{"compound": "hexagonal ZnNb₂C", "space_group": "P6₃/mmc, #194", "system": "biaxially strained by +2% in the (101̄0) plane", "method": "r²SCAN", "lowest optical phonon frequency at Γ (imaginary shown as negative) [1/cm]": 63.73}
{"compound": "monoclinic W₂InCuO₈", "space_group": "C2/c, #15", "method": "HSE", "formation enthalpy [eV per atom]": -1.81}
{"compound": "rhombohedral Pt₂RbS₃", "space_group": "R3̄m, #166", "system": "free holes", "method": "r²SCAN + SOC", "remark": "The undoped crystal's own electrons and holes change the coefficient by 10 μV/K or more up to 10¹⁸ per cm³ at 900 K, and the second set's often at heavier doping and lower temperature too. Those values hang on the gap, and on giving electrons and holes the same relaxation time. r2SCAN usually makes a gap too narrow. HSE06 gives these bands a gap of 2.07 eV", "thermoelectric power (TEP) at 900 K with doping of 1e+18 per cubic centimetre [μV/K]": 590, "thermoelectric power (TEP) at 900 K with doping of 1e+19 per cubic centimetre [μV/K]": 608, "thermoelectric power (TEP) at 900 K with doping of 1e+20 per cubic centimetre [μV/K]": 412, "thermoelectric power (TEP) at 900 K with doping of 1e+21 per cubic centimetre [μV/K]": 218}
{"compound": "monazite SmPO₄", "method": "r²SCAN", "Wulff shape elongation": 1.7, "flatness of the equilibrium crystal habit": 1, "Wulff area fraction of the main facet family [%]": 49, "⟨γ⟩_Wulff [J/m²]": 0.79, "E_form (5 nm NP) [eV per atom]": -3.190, "Wulff crystal sphericity": 0.859}
{"compound": "orthorhombic Ga₃LaCa₂", "space_group": "Cmmm, #65", "method": "r²SCAN", "bandwidth of hyperbolic dispersion [eV]": 0.00, "average interband contribution to Im(ε) in the 800–2500 nm range": 33}
{"compound": "tetragonal Pb₂Hf", "space_group": "P4/nmm, #129", "method": "HSE", "D(E) averaged from about 0.2 eV below to about 0.2 eV above E_F [states/eV per atom]": 0.557}
{"compound": "trigonal NiPdK₂H₆", "space_group": "P3̄m1, #164", "method": "HSE", "second-order elastic constant C44 [GPa]": 5.32, "ν_H": 0.286}
{"compound": "monoclinic AlCa₂GeP", "space_group": "P2₁/m, #11", "method": "PET-OMAD-S (machine-learned potential)", "mean atomic volume [Å³ per atom]": 23.2}
{"compound": "Pm-3m TlBr(110) on P42/mnm SnO2(110)", "method": "r²SCAN+rVV10 with HSE06 band edges", "valence-band edge of the film above that of the substrate [eV]": 1.77, "conduction-band edge of the film above that of the substrate [eV]": 0.77}
{"compound": "Fe₆₀B₂₈Ni₁₂ glass", "method": "r²SCAN", "remark": "a learned potential made the glass", "ρ [g/cm^3]": 7.339, "mean coordination number": 11.925, "mean bond length [Å]": 2.407, "per-atom formation energy [eV per atom]": -0.027}
{"compound": "hexagonal Ga₃Pt₃Ni₂", "space_group": "P6₃/mcm, #193", "method": "r²SCAN", "Ga 4p electron count per atom (filled states)": 2.3, "normalized first moment of the occupied Ga 4p projected density of states about E_F [eV]": -4.65}
{"compound": "monoclinic SnTeS₄", "space_group": "C2/m, #12", "system": "free-standing 2D crystal, 5 monolayers", "method": "rVV10", "cleavage energy [J/m²]": 0.38}
{"compound": "Cu5Zn2Al", "space_group": "I4/mmm", "method": "r²SCAN", "elastic modulus c11 [GPa]": 178, "elastic modulus c12 [GPa]": 112, "elastic modulus c13 [GPa]": 137, "elastic modulus c33 [GPa]": 155, "elastic modulus c44 [GPa]": 97.5, "elastic modulus c66 [GPa]": 75.3}
{"compound": "cubic Cr₄ZnAgSe₈", "space_group": "F4̄3m, #216", "system": "at 600 kelvin", "method": "r²SCAN", "frequency below which phonons contribute 50% of κ_L in 100 nm grains [1/cm]": 43, "frequency below which phonons contribute 90% of κ_L in 100 nm grains [1/cm]": 123}
{"compound": "HoMo2SbO9", "space_group": "C2/c", "system": "121Sb Mössbauer spectrum", "method": "r²SCAN", "δ_IS (Sb, rel. to InSb) [mm/s]": -3.78, "Sb quadrupole coupling constant [mm/s]": 17.47, "principal component of the electric field gradient at the antimony site [×10²¹ V/m²]": -39.8, "electric field gradient asymmetry η at the antimony nucleus": 0.06}
{"compound": "Bi₀.₅La₀.₅ScO₃/SrHfO₃ heterostructure, strained to NdScO₃ (001)", "method": "a dielectric-dependent hybrid + SOC", "remark": "this method failed a lab check: barrier for electrons", "conduction-band edge of the second layer above that of the first layer [eV]": 1.33}